With r2SCAN with HSE06's shift, we obtain for a-Sb$_{33}$Te$_{52}$Se$_{15}$ (remark: a learned potential made the glass) an index of refraction at 1550 nm of 4.775.